Compound; Space group; Functional; Remark; Ratio of bulk modulus to shear modulus; Longitudinal wave speed c_L [km/s]; S-wave velocity V_S [km/s]; Average sound speed v_avg [km/s]; Characteristic Debye temperature Θ [K]; Minimum lattice thermal conductivity [W/mK]
CuFeO(PO4); Pnma, no. 62; r2SCAN+U; -; 2.54; 7.26; 3.69; 4.13; 556; 1.7
Ca3Ni2Ga4; C2/m, no. 12; r2SCAN; metallic, and in good metals electrons carry most of the heat; 1.88; 4.75; 2.65; 2.95; 322; 0.75
BaCuSb2; Cmcm, no. 63; r2SCAN+rVV10; metallic, and in good metals electrons carry most of the heat; 2.21; 3.63; 1.93; 2.15; 212; 0.46
TiNiRhGa; I-4m2, no. 119; r2SCAN; metallic, and in good metals electrons carry most of the heat; 2.77; 5.81; 2.87; 3.22; 405; 1.1
La2Ga2Si; Cmcm, no. 63; r2SCAN; metallic, and in good metals electrons carry most of the heat; 1.56; 4.69; 2.75; 3.05; 312; 0.67
Ti2Mn3Ge; P6_3/mmc, no. 194; r2SCAN; metallic, and in good metals electrons carry most of the heat; 1.04; 5.79; 3.76; 4.13; 508; 1.3
Y4ZrSi3; P-31m, no. 162; r2SCAN; metallic, and in good metals electrons carry most of the heat; 1.44; 5.77; 3.46; 3.83; 398; 0.86
LaZnIn4; P2_1/m, no. 11; r2SCAN; metallic, and in good metals electrons carry most of the heat; 3.90; 3.21; 1.40; 1.58; 161; 0.39
stannite Cu2MnSnS4; -; r2SCAN; -; 2.83; 4.93; 2.42; 2.72; 296; 0.73
MgMnF6; R-3; r2SCAN+U; -; 0.85; 4.93; 3.33; 3.64; 477; 1.3
Ta2FeNi9; P4/mmm, no. 123; r2SCAN; metallic, and in good metals electrons carry most of the heat; 2.62; 5.55; 2.79; 3.13; 411; 1.2
K6Ti2O7; P2_1/c, no. 14; r2SCAN; -; 2.04; 4.88; 2.66; 2.97; 330; 0.79